DFT results

1. HfZnIn in P-6m2: r²SCAN average net Bader charge per Hf atom 1.13 e, average net Bader charge per Zn atom -0.48 e, average net Bader charge per In atom -0.65 e